Simulation summary

CaFe2O4-type NaTi2O4 by r2SCAN → bulk modulus 158 GPa
InGaAl4P6 (P3m1) by PBEsol → bulk modulus 82 GPa
Al3B3Sb4As2 (P3m1, trigonal) by PET-OMAD-S (machine-learned potential) → bulk modulus 72 GPa
Nb2CAs MAX phase by rVV10 → bulk modulus 193 GPa; vs experiment: bulk modulus 224 GPa (MAX phase)